intermetallic La11Rh4Ga9 [#65] by DFT-r2SCAN → electric field gradient (EFG) Vzz at rhodium nuclei 16.1 ×10²¹ V/m², Rh-site field-gradient asymmetry parameter 0.66
intermetallic LaNiAl5 [#123] by DFT-r2SCAN → lightness (L*) 79, colour parameter a* -3, CIE b* -4, C*ab 5
hexagonal La2O2S by DFT-r2SCAN → mean energy of the longitudinal polar phonons 55 meV
zirconium iron germanide (ZrFe3Ge2) [#191] by DFT-r2SCAN → volume per atom 14.6 Å³ per atom
La2Pd4AgAl3 [P-4m2] by DFT-r2SCAN → PDOS(EF) of lanthanum 5d orbitals per eV per atom of La 0.82, PDOS(EF) of lanthanum 4f orbitals per eV per atom of La 0.093, PDOS(EF) of palladium 4d orbitals per eV per atom of Pd 0.21, PDOS(EF) of silver 4d orbitals per eV per atom of Ag 0.057, PDOS(EF) of aluminum 3p orbitals per eV per atom of Al 0.65
intermetallic Mg2PdPt [#139] by revTPSS → mass density 9.39 g/cc, density of states at the Fermi level 0.22 per eV per atom
Rb2Mg(TeO3)2 [#166] by DFT-r2SCAN → Mg NQCC (absolute value) 1.15 MHz, Mg NQR frequency ν_NQR (highest line) 0.346 MHz, electric field gradient (EFG) Vzz at tellurium nuclei -40.5 ×10²¹ V/m², Te-site field-gradient asymmetry parameter 0.00, electric field gradient (EFG) Vzz at oxygen nuclei 10.2 ×10²¹ V/m², O-site field-gradient asymmetry parameter 0.01
Zn2GaAl [P4/mmm] by DFT-r2SCAN → density of states at the Fermi level 0.29 per eV per atom
intermetallic PdZn15 [#187] by DFT-r2SCAN → mean Bader atomic volume of palladium 17.7 Å3, mean Bader atomic volume of zinc 13.7 Å3
SrAlO(BO3) [#56], (0 1 0) slab, outermost layer O, subsurface Sr, O and B, from the bulk band edges by DFT-r2SCAN → surface ionization energy 6.10 eV
intermetallic MoCo2Rh [#38] by DFT-r2SCAN → product of resistivity and electron mean free path along the least favourable axis 27.3 ×10⁻¹⁶ Ω m²
calcium gold silicide (Ca3Au2Si3) [#63] by DFT-r2SCAN → interband imaginary permittivity ε″ at 0.5 eV 22, interband imaginary permittivity ε″ at 0.75 eV 17, interband imaginary permittivity ε″ at 1 eV 16, interband imaginary permittivity ε″ at 1.25 eV 18, interband imaginary permittivity ε″ at 1.5 eV 14, interband imaginary permittivity ε″ at 2 eV 16
SnGeO4 [#47], [100] axis strained by +4.5%, remaining dimensions unchanged by DFT-HSE06 → calculated minimum direct band gap 2.078 eV, energy relative to the unstrained structure 30.01 meV/atom, tension-positive uniaxial stress 18.85 GPa
barium platinum aluminum germanide (Ba2Pt6AlGe) [#12] by DFT-r2SCAN → electric field gradient (EFG) Vzz at barium nuclei 4.40 ×10²¹ V/m², Ba-site field-gradient asymmetry parameter 0.70, Ba NQCC (absolute value) 25.1 MHz, Ba NQR frequency ν_NQR (highest line) 13.5 MHz, electric field gradient (EFG) Vzz at aluminum nuclei -4.22 ×10²¹ V/m², Al-site field-gradient asymmetry parameter 0.13
La4Ti3O12 [R-3] by DFT-r2SCAN → static dielectric constant 58.6
intermetallic Ru2Ni3Ag3 [#25] by DFT-r2SCAN → net magnetization 0.79 μB per atom
CuAsTe2 [#62] by r²SCAN+rVV10 shifted to the HSE06 gap → static refractive index n(0) 4.56, electronic dielectric constant 20.8, refractive index at 589 nm 4.21, birefringence in the long-wavelength limit 1.482, 589 nm birefringence 0.507, photon energy at which the direct absorption coefficient reaches 1 μm⁻¹ 0.84 eV
Sr2AlSi2 [C2/m] by DFT-r2SCAN → number of electrons in occupied 3p states per Al atom 2.6, centre of gravity of the occupied Al 3p states with respect to the Fermi energy -2.75 eV, number of electrons in occupied 3p states per Si atom 3.5, centre of gravity of the occupied Si 3p states with respect to the Fermi energy -2.58 eV
intermetallic La2Mg3Zn [#166] by DFT-r2SCAN → electric field gradient (EFG) Vzz at lanthanum nuclei -4.04 ×10²¹ V/m², La-site field-gradient asymmetry parameter 0.00, La NQCC (absolute value) 20.1 MHz, La NQR frequency ν_NQR (highest line) 4.31 MHz, electric field gradient (EFG) Vzz at magnesium nuclei 0.81 ×10²¹ V/m², Mg-site field-gradient asymmetry parameter 0.19
La2Cu4Ge3As [#99], zinc-for-germanium substitution (site 1 of 3), substituted fraction x = 1/9 by DFT-PBEsol → substitution energy 0.78 eV
PdSeO3 [P21/m], at 300 K by r²SCAN+rVV10 → lattice thermal conductivity κL of an individual 100 nm crystallite along the a axis 7.5 W/m-K, b-axis lattice thermal conductivity of a single 100 nm grain 7.5 W/m-K, lattice contribution to the thermal conductivity along c within one grain of size 100 nm 2.2 W/m-K
intermetallic Y3Ag2Al [#123] by DFT-r2SCAN (remark: metallic, and in good metals electrons carry most of the heat) → bulk-to-shear modulus ratio 2.08, speed of sound (longitudinal) 4.40 km s⁻¹, S-wave velocity VS 2.38 km s⁻¹, average sound velocity 2.66 km s⁻¹, Debye temperature 276 K, lower limit of lattice thermal conductivity 0.62 W/m-K
ZrNb3C3 [R3m] by HSE12s → volume per atom 12.8 Å³ per atom
Sm7Rh3 [P63mc] by DFT-r2SCAN (remark: 4f levels left out) → calculated electronic band gap 0.00 eV
ZrSiO4 [#141], vacant silicon site by DFT-HSE06 (remark: the host may rearrange around v_Si(-1); v_Si can rearrange into a lower defect) → net magnetic moment of the defect with charge -1 1 Bohr magnetons
Pt5Ni4Co [P4/mmm] by r²SCAN+rVV10 → density of states N(E) averaged over approximately EF ± 0.2 eV 0.955 states/eV per atom, DOS spin polarization near EF -61.60 %, highest spin magnetic moment among all atomic sites 2.141 Bohr magnetons
scandium vanadium nitride (Sc2VN3) [#71] by DFT-PBEsol → max. atomic moment 0.71 Bohr magnetons, net magnetization 0.00 T, modulus of the electron spin polarization P(EF) 0.00 %, ferromagnetic stabilization energy relative to the lowest competing magnetic order -21 meV per magnetic atom
Au3Cu3Ga [P63/m], (0001) surface, 11.2 Å film by DFT-r2SCAN → nearest-neighbor distance averaged over all atoms 2.593 angstrom, distance between the top and bottom atomic planes of the slab 9.255 angstrom, smallest interatomic separation 2.557 angstrom
BaSnGeO5 [C2/c] by DFT-r2SCAN → static dielectric constant 11.7
film of BaF2 (110) [Fm-3m] on BaNb2O6 (010) [C222_1] by r²SCAN+rVV10 with HSE06 band edges → hole barrier from BaF2 into BaNb2O6 -2.01 eV, electron barrier from BaNb2O6 into BaF2 2.48 eV
CaSnSeS [#25], electron transport by HSE06 with spin–orbit coupling → thermopower S with 1e+18 carriers/cm³ at 900 K 25 μV/K, thermopower S with 1e+19 carriers/cm³ at 900 K -141 μV/K, thermopower S with 1e+20 carriers/cm³ at 900 K -142 μV/K
strontium hafnium platinum oxide (Sr2HfPtO6) [#12], +3% (001) biaxial strain by r²SCAN+D3(BJ)-ATM → ε∞ (isotropic average) 5.175, polarization-averaged long-wavelength refractive index 2.275